Computed values

When B2 zirconium cobalt(100) surface (space group Pm-3m) (terminated by half a layer of Zr over Co) is calculated with r2SCAN meta-GGA, the perpendicular relaxation of the outermost zirconium atoms away from the slab's central plane is -0.28 Å.
We ran r2SCAN meta-GGA on intermetallic Mg5PdAu4 (space group P4/mmm) and found that its partial DOS of Pd 4d states at EF per eV and Pd atom is 0.15 and its partial DOS of Au 5d states at EF per eV and Au atom is 0.046.
When intermetallic Fe6Ga2Al (space group C2/m) is calculated with r2SCAN meta-GGA, the net magnetic moment μ is 1.69 μB per atom.
When CuNiP2O7 (space group C2) (at 300 kelvin) is calculated with r2SCAN+U, the frequency below which phonons contribute 90% of κL is 379 cm⁻¹.
We ran r2SCAN meta-GGA on the strontium copper platinum oxide Sr2CuPtO6 (space group R-3) and found that its magnetisation μ0M is 0.29 T and its spin polarization at the Fermi level is -99 %.
We ran evGW0@r2SCAN on B4SbAsP2 (space group Pm) (under +1.5% shear between [010] and [001]) and found that its theoretical direct gap Eg,dir is 1.338 eV.
When the zirconium vanadium oxide Zr11VO24 (space group P1) is calculated with r2SCAN+U, the V/N is 11.7 Å³ per atom.
When C19H14NOPS (space group P-1) is calculated with r2SCAN+rVV10 shifted to the HSE06 gap, the RI (long-wavelength limit) is 1.84, the ε∞ is 3.40, the 589 nm refractive index is 1.91, the static electronic birefringence is 0.184, the birefringence at a wavelength of 589 nm is 0.217 and the Abbe number is 18.
When the barium scandium iridium oxide BaScIrO6 (space group P312) is calculated with HSE06 hybrid DFT, the theoretical VBM–CBM gap is 1.26 eV.
We ran HSE06 hybrid DFT on the cesium magnesium cadmium fluoride Cs2MgCdF6 (space group Fm-3m) and found that its theoretical smallest direct gap is 7.35 eV.
We ran rVV10 on SrCaBi4O8 (space group Cm) (+1.2% biaxial strain in the (100) plane) and found that its lowest Γ-point phonon frequency excluding acoustic modes (imaginary reported as negative) is 34.99 cm⁻¹.
We ran r2SCAN meta-GGA on intermetallic RbAu3Ga2(111) surface (space group Pnma) and found that its work function Φ is 3.39 eV.